{"formula": "RbZn4(BO3)3", "sg": "P2/c, #13", "case": "V_B, Wyckoff position 2f (0.5, 0.65, 0.25)", "xc": "r2SCAN with HSE06 band edges", "remark": "further charges may be stable", "zero-phonon line (ZPL) for hole capture at q = -2 [eV]": 2.86, "lattice reorganization energy λ (h⁺ capture, initial q = -2) [eV]": 1.87, "mean phonon energy of the q → q + 1 hole-capture transition with q = -2 [meV]": 19, "lower bound on the Huang–Rhys factor S for hole capture in charge state -2": 96.5, "classical barrier for nonradiative hole capture in charge state -2 [eV]": 0.13, "peak emission energy Eem for hole capture at charge -2 (if radiative) [eV]": 0.99}
{"formula": "MgAl2S4", "sg": "I-4, #82", "xc": "r2SCAN", "formation energy relative to the convex hull [meV atom⁻¹]": 7, "cohesive energy per atom [eV per atom]": 4.35, "density ρ [g/cm3]": 2.21}